{"formula": "YPt2GaSi", "sg": "P4/nmm", "xc": "DFT (r2SCAN)", "Pt–Si nearest-neighbor distance [Å]": 2.32, "Pt–Ga nearest-neighbor distance [Å]": 2.55, "Y–Pt nearest-neighbor distance [Å]": 3.13}